First-principles data

Formula; Space group; System; Method; Result
intermetallic MnFe₄Ru; F-43m, #216; ruthenium-99 Mössbauer spectra; r2SCAN meta-GGA; "Ru isomer shift δ (vs. Ru metal) -0.24 mm/s; Ru Mössbauer quadrupole coupling constant e²qQ 0.00 mm/s"
intermetallic Hf₄Fe₃Ru; P4/mmm, #123; ruthenium-99 Mössbauer spectra; r2SCAN meta-GGA; "Ru isomer shift δ (vs. Ru metal) -0.04 mm/s; Ru Mössbauer quadrupole coupling constant e²qQ 0.04 mm/s; Vzz(Ru) 0.57 ×10²¹ V/m²; η of the EFG at Ru 0.00"
scandium ruthenium phosphide ScRuP; Pnma, #62; ruthenium-99 Mössbauer spectra; r2SCAN meta-GGA; "Ru isomer shift δ (vs. Ru metal) -0.36 mm/s; Ru Mössbauer quadrupole coupling constant e²qQ 0.45 mm/s; Vzz(Ru) 5.87 ×10²¹ V/m²; η of the EFG at Ru 0.27"
intermetallic TiTa₁₄Ru; Cmmm, #65; ruthenium-99 Mössbauer spectra; r2SCAN meta-GGA; "Ru isomer shift δ (vs. Ru metal) 0.04 mm/s; Ru Mössbauer quadrupole coupling constant e²qQ 0.07 mm/s; Vzz(Ru) 0.86 ×10²¹ V/m²; η of the EFG at Ru 0.54"
intermetallic RuRh₂Ga₃; P-3m1, #164; ruthenium-99 Mössbauer spectra; r2SCAN meta-GGA; "Ru isomer shift δ (vs. Ru metal) -0.65 mm/s; Ru Mössbauer quadrupole coupling constant e²qQ -0.02 mm/s; Vzz(Ru) -0.32 ×10²¹ V/m²; η of the EFG at Ru 0.00"
SrLaRu2Si2; P4mm; 99Ru Mössbauer spectrum; r2SCAN meta-GGA; "Ru isomer shift δ (vs. Ru metal) -0.28 mm/s; Ru Mössbauer quadrupole coupling constant e²qQ 0.53 mm/s; Vzz(Ru) 6.91 ×10²¹ V/m²; η of the EFG at Ru 0.21"
calcium ruthenium phosphide Ca₂RuP₄; Pbca, #61; ruthenium-99 Mössbauer spectra; r2SCAN meta-GGA; "Ru isomer shift δ (vs. Ru metal) -0.37 mm/s; Ru Mössbauer quadrupole coupling constant e²qQ 0.93 mm/s; Vzz(Ru) 12.0 ×10²¹ V/m²; η of the EFG at Ru 0.14"
intermetallic LaMg₄Ru; Pmma, #51; ruthenium-99 Mössbauer spectra; r2SCAN meta-GGA; "Ru isomer shift δ (vs. Ru metal) -0.39 mm/s; Ru Mössbauer quadrupole coupling constant e²qQ 1.12 mm/s; Vzz(Ru) 14.5 ×10²¹ V/m²; η of the EFG at Ru 0.23"
strontium yttrium ruthenium oxide Sr₂YRuO₆; Fm-3m, #225; ruthenium-99 Mössbauer spectra; r2SCAN meta-GGA; "Ru isomer shift δ (vs. Ru metal) 0.15 mm/s; Ru Mössbauer quadrupole coupling constant e²qQ -0.01 mm/s; Vzz(Ru) -0.179 ×10²¹ V/m²; η of the EFG at Ru 0.00"
Cs3RuF6; C2/m; 99Ru Mössbauer spectrum; r2SCAN meta-GGA; "Ru isomer shift δ (vs. Ru metal) -0.76 mm/s; Ru Mössbauer quadrupole coupling constant e²qQ 1.52 mm/s; Vzz(Ru) 19.6 ×10²¹ V/m²; η of the EFG at Ru 0.62"
WRu4Al3; I4/mmm; 99Ru Mössbauer spectrum; r2SCAN meta-GGA; "Ru isomer shift δ (vs. Ru metal) -0.31 mm/s; Ru Mössbauer quadrupole coupling constant e²qQ 0.15 mm/s; Vzz(Ru) 1.99 ×10²¹ V/m²; η of the EFG at Ru 0.77"
intermetallic VRuRhPt; Pmmm, #47; ruthenium-99 Mössbauer spectra; r2SCAN meta-GGA; "Ru isomer shift δ (vs. Ru metal) -0.11 mm/s; Ru Mössbauer quadrupole coupling constant e²qQ -0.26 mm/s; Vzz(Ru) -3.37 ×10²¹ V/m²; η of the EFG at Ru 0.13"
Mg8RuPt2; Immm; 99Ru Mössbauer spectrum; r2SCAN meta-GGA; "Ru isomer shift δ (vs. Ru metal) -0.43 mm/s; Ru Mössbauer quadrupole coupling constant e²qQ -0.43 mm/s; Vzz(Ru) -5.56 ×10²¹ V/m²; η of the EFG at Ru 0.31"
sodium lithium ruthenium oxide Na₃Li₂RuO₆; C2/m, #12; ruthenium-99 Mössbauer spectra; r2SCAN meta-GGA; "Ru isomer shift δ (vs. Ru metal) 0.54 mm/s; Ru Mössbauer quadrupole coupling constant e²qQ -0.32 mm/s; Vzz(Ru) -4.12 ×10²¹ V/m²; η of the EFG at Ru 0.73"
yttrium ruthenium gallium silicide Y₃RuGa₃Si₂; P-62m, #189; ruthenium-99 Mössbauer spectra; r2SCAN meta-GGA; "Ru isomer shift δ (vs. Ru metal) -0.36 mm/s; Ru Mössbauer quadrupole coupling constant e²qQ 0.21 mm/s; Vzz(Ru) 2.67 ×10²¹ V/m²; η of the EFG at Ru 0.00"
intermetallic YCoRu₂Ga₄; R-3m, #166; ruthenium-99 Mössbauer spectra; r2SCAN meta-GGA; "Ru isomer shift δ (vs. Ru metal) -0.41 mm/s; Ru Mössbauer quadrupole coupling constant e²qQ -0.02 mm/s"
lanthanum molybdenum ruthenium phosphide LaMoRuP₂; I-4m2, #119; ruthenium-99 Mössbauer spectra; r2SCAN meta-GGA; "Ru isomer shift δ (vs. Ru metal) -0.45 mm/s; Ru Mössbauer quadrupole coupling constant e²qQ 0.68 mm/s; Vzz(Ru) 8.77 ×10²¹ V/m²; η of the EFG at Ru 0.00"
intermetallic Ti₃MnRu₂Al₃; P-62m, #189; ruthenium-99 Mössbauer spectra; r2SCAN meta-GGA; "Ru isomer shift δ (vs. Ru metal) -0.22 mm/s; Ru Mössbauer quadrupole coupling constant e²qQ 0.04 mm/s; Vzz(Ru) 0.46 ×10²¹ V/m²; η of the EFG at Ru 0.00"
intermetallic ScZrRuPd; F-43m, #216; ruthenium-99 Mössbauer spectra; r2SCAN meta-GGA; "Ru isomer shift δ (vs. Ru metal) 0.11 mm/s; Ru Mössbauer quadrupole coupling constant e²qQ 0.00 mm/s"
RuP₃O₉; C2/c, #15; ruthenium-99 Mössbauer spectra; r2SCAN meta-GGA; "Ru isomer shift δ (vs. Ru metal) -0.69 mm/s; Ru Mössbauer quadrupole coupling constant e²qQ -1.61 mm/s; Vzz(Ru) -20.8 ×10²¹ V/m²; η of the EFG at Ru 0.11"
intermetallic Sc₄Ru₂CuZn; R-3m, #166; ruthenium-99 Mössbauer spectra; r2SCAN meta-GGA; "Ru isomer shift δ (vs. Ru metal) 0.14 mm/s; Ru Mössbauer quadrupole coupling constant e²qQ -0.02 mm/s; Vzz(Ru) -0.26 ×10²¹ V/m²; η of the EFG at Ru 0.00"
C₁₅H₁₅O₂RuS; P-1, #2; ruthenium-99 Mössbauer spectra; r2SCAN+rVV10; "Ru isomer shift δ (vs. Ru metal) -0.28 mm/s; Ru Mössbauer quadrupole coupling constant e²qQ 0.89 mm/s; Vzz(Ru) 11.4 ×10²¹ V/m²; η of the EFG at Ru 0.88"
intermetallic NbMnCoRu; F-43m, #216; ruthenium-99 Mössbauer spectra; r2SCAN meta-GGA; "Ru isomer shift δ (vs. Ru metal) 0.04 mm/s; Ru Mössbauer quadrupole coupling constant e²qQ 0.00 mm/s"
SmRu2Si2; I4/mmm; 99Ru Mössbauer spectrum; r2SCAN meta-GGA; "Ru isomer shift δ (vs. Ru metal) -0.29 mm/s; Ru Mössbauer quadrupole coupling constant e²qQ 0.46 mm/s; Vzz(Ru) 5.99 ×10²¹ V/m²; η of the EFG at Ru 0.00"